r2SCAN shifted to the HSE06 gap predicts that Hf2ON2 (space group P1) has an onset of direct absorption at 1 per μm of 3.73 eV, a calculated onset above band gap of 0.53 eV, an onset of direct absorption at 10 per μm of 4.28 eV, a direct absorption at 589 nm of 0.00 per μm and an efficiency of an ideal solar cell 0.5 μm thick by direct absorption of 0.8 %.